Calculated properties

With DFT-r2SCAN, we obtain for trigonal BiRuTcO₆ [P312, #149] a unit cell volume of 115.6 Å³, a number of formula units Z of 1 and a volume per atom of 12.85 Å³.

With HSE03, we obtain for ScZn2Al3 [P6/mmm] a unit cell volume of 105.4 Å³ and a number of formula units Z of 1.

With DFT (LDA), we obtain for orthorhombic MoGaO₄ [Cmmm, #65] a volume of the unit cell (12 atoms) of 122.2 Å³.

Calculations on BaPtGa [P213] with PET-OMat-S (machine-learned potential) yield a volume of the unit cell of 333.0 Å³ and a number of formula units Z of 4.

With optB88-vdW, we obtain for MoNb2W3 [P4/mmm] a volume of the unit cell of 99.87 Å³ and a number of atoms in the cell of 6.

With MS-PBEl, we obtain for rhombohedral KCaBr₃ [R3̄, #148] a unit-cell volume (hexagonal axes, 30 atoms) of 1172 Å³.

With DFT-HSE06, we obtain for rhombohedral In₄Te₃ [R3̄m, #166] a conventional cell volume (hexagonal axes, Z = 3) of 643.8 Å³ and a volume per atom of 30.66 Å³.

Calculations on hexagonal WVS₂Te₂ [P6̄m2, #187] with PBE+D3(BJ) yield a unit cell volume of 120.4 Å³ and a number of formula units Z of 1.

Calculations on rhombohedral Zn₆S₃Se₂Te [R3m, #160] with Stillinger-Weber (force field) yield a volume of the unit cell (hexagonal axes) of 809.5 Å³ and a number of formula units Z of 3.

Calculations on hexagonal Rh₆PbGeAs₃ [P6̄m2, #187] with DFT-r2SCAN yield a unit cell volume (11 atoms) of 172.5 Å³.

With DFT-PBEsol, we obtain for tetragonal LiIn₂AsTe₂ [I4̄m2, #119] a unit cell volume (12 atoms) of 368.3 Å³.

Calculations on K2PdC2 [P-3m1] with rSCAN yield a conventional cell volume (Z = 1) of 117.7 Å³ and a volume per atom of 23.54 Å³.

Calculations on orthorhombic YCo [Pnma, #62] with DFT-r2SCAN yield a volume of the conventional unit cell of 168.0 Å³, a number of atoms in the cell of 8 and a volume per atom of 21.00 Å³.

Calculations on orthorhombic NbMo₅PtAg [Pmm2, #25] with PET-MAD-S 1.6 (machine-learned potential) yield a volume of the conventional unit cell (Z = 1) of 127.0 Å³.

Calculations on C16H17O2N [P21] with r²SCAN+D4 yield a unit cell volume of 606.2 Å³ and a number of atoms in the cell of 72.

Calculations on CsRb2PdF6 [P21/c] with DFT-r2SCAN yield a cell volume (20 atoms) of 410.2 Å³.

Calculations on Sc2CuAl [Fm-3m] with DFT (LDA) yield a cell volume (Z = 4) of 279.2 Å³.

Calculations on hexagonal RuCo₇ [P6̄m2, #187] with DFT-HSE06 (remark: doubtful: the run may have ended in a false, metastable or unconverged electronic or spin state) yield a cell volume of 97.71 Å³ and a number of formula units Z of 1.

With MACE-MPA-0 (machine-learned potential), we obtain for CuPt-ordered InGaAs₂ a volume of the conventional unit cell (hexagonal axes) of 321.9 Å³ and a number of formula units Z of 3.

With r²SCAN+rVV10, we obtain for cubic BaPdGe [P2₁3, #198] a volume of the conventional unit cell of 310.2 Å³ and a number of atoms in the cell of 12.

With SevenNet-0 (machine-learned potential), we obtain for trigonal ordered InAs₀.₅P₀.₅ [P3m1, #156] a volume of the conventional unit cell of 111.1 Å³, a number of atoms in the cell of 4 and a volume per atom of 27.78 Å³.

Calculations on orthorhombic Ba₂Cu₂CoO₂SeS [Cmmm, #65] with DFT-PBEsol yield a cell volume (36 atoms) of 609.6 Å³.

With DFT-r2SCAN, we obtain for monoclinic Au₂HfCl₂Br₄ [C2/m, #12] a volume of the unit cell of 612.5 Å³ and a number of atoms in the cell of 18.

Calculations on Hf2C [P-3m1] with DFT-PBEsol yield a cell volume V (Z = 1) of 48.22 Å³.

With MACE-MPA-0 (machine-learned potential), we obtain for monoclinic Na [C2/m, #12] a cell volume (6 atoms) of 219.0 Å³.

With DFT-PBEsol, we obtain for WSeO6 [P4mm] a volume of the unit cell (8 atoms) of 104.0 Å³ and a volume per atom of 12.99 Å³.

With DFT-r2SCAN, we obtain for tetragonal ordered Cd₀.₇₅Zn₀.₂₅Se [I4̄2m, #121] a unit cell volume (16 atoms) of 432.9 Å³.

Calculations on triclinic Zn₂SnO₃(CO₃) [P1̄, #2] with r²SCAN+rVV10 yield a unit-cell volume (Z = 2) of 233.6 Å³.

Calculations on tetragonal Li₂CaGeO₄ [I4̄2m, #121] with PET-OMat-S (machine-learned potential) yield a unit-cell volume of 180.8 Å³, a number of atoms in the cell of 16 and a volume per atom of 11.30 Å³.

With DFT-PBEsol, we obtain for monoclinic Au₂Sc₂SeS₃ [Cm, #8] a volume of the unit cell of 377.7 Å³ and a number of formula units Z of 2.

Calculations on C7NH3S [P1] with rVV10 (remark: doubtful: this method may have relaxed the cell to another structure than the given one) yield a unit cell volume of 263.3 Å³ and a number of atoms in the cell of 24.

Calculations on TlFeS2 [C2/m] with DFT-r2SCAN (remark: not the ground state; doubtful) yield a unit cell volume of 353.6 Å³ and a number of formula units Z of 4.